Calculated properties

| Compound | Symmetry | Theory | Remark | Result | lab value |
|---|---|---|---|---|---|
| CsYbS2 | R-3m | r2SCAN+rVV10 | - | phonon contribution to the entropy (T = 50 K) 23.6 J/(mol K); phonon contribution to the entropy (T = 100 K) 60.0 J/(mol K); phonon contribution to the entropy (T = 200 K) 115.6 J/(mol K); phonon contribution to the entropy (T = 298 K) 152.4 J/(mol K); phonon contribution to the entropy (T = 600 K) 220.4 J/(mol K); phonon contribution to the entropy (T = 1000 K) 270.8 J/(mol K) | - |
| TaMoCo₂ | #65 | PET-OMAD-S (machine-learned potential) | - | minimum optical phonon frequency ω_min at the Γ point (imaginary modes negative) 66.59 cm⁻¹; average linear thermal expansion coefficient at 300 K 8.176 ppm/K; average Grüneisen parameter at 300 K 2.022; heat capacity Cp at 300 K 95.36 J/(mol K); entropy at 298.15 K 129.72 J/(mol K) | - |
| Nd₃Ni₂Sn₇ | #65 | DFT-r2SCAN | 4f levels left out | E_above_hull 21 meV/atom; Fermi-level density of states 0.29 per eV per atom; unrenormalized Sommerfeld coefficient γ0 8.3 mJ/(mol K²); density ρ 7.96 g/cm³; energy of formation including the spin-orbit interaction -0.603 eV atom⁻¹ | - |
| Ca₂PtZn₄Ge₃ | #115 | DFT-r2SCAN | - | E_above_hull 65 meV/atom; E_coh 3.21 eV atom⁻¹; Fermi-level density of states 0.27 per eV per atom; unrenormalized Sommerfeld coefficient γ0 6.5 mJ/(mol K²); density ρ 6.76 g/cm³; energy of formation including the spin-orbit interaction -0.467 eV atom⁻¹ | - |
| BaTiSe₂S | #123 | r2SCAN+rVV10 | - | E_above_hull 82 meV/atom; E_coh 4.89 eV atom⁻¹; Fermi-level density of states 0.21 per eV per atom; unrenormalized Sommerfeld coefficient γ0 2.50 mJ/(mol K²); density ρ 5.11 g/cm³ | - |
| germanium selenide (GeSe) | #166 | r2SCAN+rVV10 | - | phonon contribution to the entropy (T = 50 K) 10.2 J/(mol K); phonon contribution to the entropy (T = 100 K) 29.0 J/(mol K); phonon contribution to the entropy (T = 200 K) 57.8 J/(mol K); phonon contribution to the entropy (T = 298 K) 76.4 J/(mol K); phonon contribution to the entropy (T = 600 K) 110.4 J/(mol K); phonon contribution to the entropy (T = 1000 K) 135.8 J/(mol K) | GeSe (Pnma): standard entropy = 78.2 J/(mol K) (298 K) |
| K₂MnU₃O₁₁ | #167 | r2SCAN+U | - | phonon contribution to the entropy (T = 50 K) 34 J/(mol K); phonon contribution to the entropy (T = 100 K) 117 J/(mol K); phonon contribution to the entropy (T = 200 K) 282 J/(mol K); phonon contribution to the entropy (T = 298 K) 410 J/(mol K); phonon contribution to the entropy (T = 600 K) 675 J/(mol K); phonon contribution to the entropy (T = 1000 K) 884 J/(mol K) | - |
| Rb2PuBr4 | C2/m | r2SCAN+rVV10 | - | E_above_hull 21 meV/atom; E_coh 3.52 eV atom⁻¹; Fermi-level density of states 0.09 per eV per atom; unrenormalized Sommerfeld coefficient γ0 1.54 mJ/(mol K²); density ρ 4.91 g/cm³; energy of formation including the spin-orbit interaction -1.853 eV atom⁻¹ | - |
| ScCuO3 | R-3c | PBEsol+DMFT | - | γ 4.485 mJ/(mol K²) | - |
| YCuF₆ | #148 | DFT-r2SCAN | - | molar heat capacity at constant volume at 50 K 35.2 J/(mol K); molar heat capacity at constant volume at 100 K 83.2 J/(mol K); molar heat capacity at constant volume at 200 K 141.6 J/(mol K); molar heat capacity at constant volume at 298 K 168.0 J/(mol K); molar heat capacity at constant volume at 600 K 190.4 J/(mol K); molar heat capacity at constant volume at 1000 K 196.0 J/(mol K) | - |
| amorphous silicon aluminum oxynitride (Al/(Si+Al) = 0.39, N/(N+O) = 0.42) | - | r2SCAN+rVV10 | a learned potential made the glass | S_vib(300 K) 1.46 k_B per atom; vibrational zero-point energy 102 meV/atom | - |
| Mg3In4 | Cmmm | DFT-r2SCAN | - | E_above_hull 0.0 meV/atom; E_coh 2.23 eV atom⁻¹; Fermi-level density of states 0.36 per eV per atom; unrenormalized Sommerfeld coefficient γ0 5.88 mJ/(mol K²); density ρ 5.43 g/cm³ | - |
| La₃Y | #187 | DFT-r2SCAN | - | E_coh 3.98 eV atom⁻¹; Fermi-level density of states 1.26 per eV per atom; unrenormalized Sommerfeld coefficient γ0 11.84 mJ/(mol K²); density ρ 5.71 g/cm³ | - |
| Ru₂InSn | #225 | DFT-r2SCAN | - | E_above_hull 62 meV/atom; E_coh 4.65 eV atom⁻¹; Fermi-level density of states 0.32 per eV per atom; unrenormalized Sommerfeld coefficient γ0 3.00 mJ/(mol K²); density ρ 11.08 g/cm³; energy of formation including the spin-orbit interaction -0.080 eV atom⁻¹ | - |
| Yb₂RuH₆ | #225 | DFT-r2SCAN | - | E_above_hull 0.0 meV/atom; E_coh 3.40 eV atom⁻¹; Fermi-level density of states 0.32 per eV per atom; unrenormalized Sommerfeld coefficient γ0 6.84 mJ/(mol K²); density ρ 8.32 g/cm³; energy of formation including the spin-orbit interaction -0.682 eV atom⁻¹ | density = 7.68 g/cm³ (H6RuSr2 type) |
| BaCaGa2 | Cmcm | DFT-r2SCAN | - | E_above_hull 31 meV/atom; E_coh 2.93 eV atom⁻¹; Fermi-level density of states 0.28 per eV per atom; unrenormalized Sommerfeld coefficient γ0 2.60 mJ/(mol K²); density ρ 3.79 g/cm³ | - |